rVV10 run on MgBi2F12 (space group P-1) finished: cell volume = 209.1 Å³, number of atoms in the cell = 15
r2SCAN+rVV10 run on Ga2Te5 (space group I4/m) finished: cell volume = 439.6 Å³, number of formula units Z = 2